First-principles data

We ran HSE06 on As on Si's site next to a vacancy of Si in alpha-quartz SiO2 (P3221) and found that its binding energy of the complex (positive means attraction) for neutral defects is 2.86 eV.

When a pair made of a Cl-on-O substitution and a N-on-O substitution (Cl_O–N_O) in zincite (ZnO) is calculated with r2SCAN, the binding energy of the complex (positive means attraction) for (Cl_O–N_O)⁺¹ formed from Cl_O⁺¹ + N_O⁰ is 0.09 eV and the binding energy of the complex (positive means attraction) for (Cl_O–N_O)⁰ formed from Cl_O⁺¹ + N_O⁻¹ is 0.46 eV.

When Mg on Hf's site next to Sr on Hf's site in HfO2 (Pca21) is calculated with HSE06 (remark: the host may rearrange around Mg_Hf–Sr_Hf(-2)), the binding energy of the complex (positive means attraction) for (Mg_Hf–Sr_Hf)⁻² formed from Mg_Hf⁻² + Sr_Hf⁰ is 1.23 eV.

When a pair made of a N-on-O substitution and a Si-on-Al substitution (N_O–Si_Al) in alpha-Al₂O₃ is calculated with PBE0 (remark: N_O–Si_Al(+4) may not be converged), the binding energy of the complex (positive means attraction) for (N_O–Si_Al)⁺⁴ formed from N_O⁺³ + Si_Al⁺¹ is -1.03 eV.